Within r2SCAN+rVV10, Ca2N (dicalcium nitride) [R-3m, rhombohedral] is found to have a per-axis rms displacement of Ca atoms from equilibrium at 298 K of 0.100 angstrom and a per-axis rms displacement of N atoms from equilibrium at 298 K of 0.102 angstrom.
Within r²SCAN, Ti2MnFe3 [R-3m, rhombohedral] is found to have a net magnetization of 1.1 μB/atom.
FeSb3(PO4)6 [R3, rhombohedral] was studied in r2SCAN+U, where its electron effective mass m* equals 18.00 m_e.
Cs3RbAu2As2 [Pm] was studied in r2SCAN+rVV10, where its m_e*[010] equals 0.33 m_e, its effective electron mass at 6° to the [101] direction equals 0.40 m_e and its effective electron mass at 10° to the [10−1] direction equals 0.52 m_e.
Within HSE06 + SOC, electron carriers in Mg2CdTe3 [Cc, monoclinic] is found to have a maximum PF/τ at 300 K of 1.6 ×10¹⁰ W/(m K² s), a maximum PF/τ at 600 K of 4.4 ×10¹⁰ W/(m K² s) and a maximum PF/τ at 900 K of 9.3 ×10¹⁰ W/(m K² s).
Fm-3m CaO(100) grown on Pnna GeAsSe(001) was studied in r2SCAN+rVV10 with HSE06 band edges, where its valence band offset ΔE_v (positive if lower in GeAsSe) equals 0.35 eV and its conduction band offset ΔE_c (positive if lower in GeAsSe) equals 3.39 eV.
ZnY2Pd3 [P4/mmm, tetragonal] (+1% (001) biaxial strain) was studied in LDA, where its computed band gap E_g equals 0.0 eV.
Within r²SCAN, Sc2Cu3 [Cmce, orthorhombic] is found to have a N(E_F) of 0.90 per eV per atom.
Within HSE, a neutral O vacancy in ScAl(BO3)2 [R-3] is found to have a change in net magnetic moment per vacancy of 0.00 μB.
CaSn2P2 [R-3m, rhombohedral] was studied in r2SCAN+rVV10, where its principal component of the electric field gradient at the calcium site equals 0.36 ×10²¹ V/m², its Ca quadrupolar asymmetry parameter η_Q equals 0.00, its absolute value of the nuclear quadrupole coupling constant of calcium equals 0.354 MHz, its maximum calcium nuclear quadrupole resonance (NQR) frequency equals 0.076 MHz, its principal component of the electric field gradient at the tin site equals -7.60 ×10²¹ V/m² and its Sn quadrupolar asymmetry parameter η_Q equals 0.00.
Within r2SCAN+rVV10 shifted to the HSE06 gap, TaTe2Cl6 [P-1, triclinic] is found to have a zero-frequency electronic refractive index of 2.57, an ε_∞ of 6.61, an optical constant n at 589 nm of 1.83, a long-wavelength Δn of 0.638, a birefringence at 589 nm of 1.548 and an energy at which direct absorption first reaches 1 per micrometre of 1.27 eV.
Within r2SCAN+rVV10, Sr2GaSbP [P2_1/m, monoclinic] is found to have an abs. cross section per particle volume (small sphere in water, 400–700 nm) of 11 μm²/μm³ and an abs. cross section per particle volume (small sphere in water, 700–1350 nm) of 4.9 μm²/μm³.